DFT-r2SCAN run on BN [F-43m] finished: αV/3 (300 K) = 1.653 ×10⁻⁶ K⁻¹, mean Gruneisen parameter ⟨γ⟩ (300 K) = 0.866, constant-pressure heat capacity at 300 K = 15.958 J/(mol K), entropy S at T = 298.15 K = 6.390 J/(mol K); vs experimental value: linear thermal expansion coefficient = 4.7 10⁻⁶/K (cubic, 298 to 1173 K), heat capacity = 16.28 J/(mol K) (cubic (zincblende), 300 K); BN (phase not stated): standard entropy = 14.8 J/(mol K) (298 K)
r²SCAN+U run on Sr2FeAlO6 [No. 123] finished: E above hull = 42 meV/atom, N(EF) = 0.27 per eV per atom, band value of the electronic specific heat coefficient = 6.5 mJ/(mol K²), density ρ = 5.31 g/cc
PBEsol+DMFT run on Fe7Cr6 [R-3m], -1% biaxial strain in the (0001) plane finished: Sommerfeld parameter γ = 76.86 mJ/(mol K²)
DFT-r2SCAN run on TeSO4 [No. 9] finished: vibrational entropy at 50 K = 16.2 J/(mol K), vibrational entropy at 100 K = 43.8 J/(mol K), vibrational entropy at 200 K = 93.0 J/(mol K), vibrational entropy at 298 K = 132.6 J/(mol K), vibrational entropy at 600 K = 219.0 J/(mol K), vibrational entropy at 1000 K = 291.0 J/(mol K)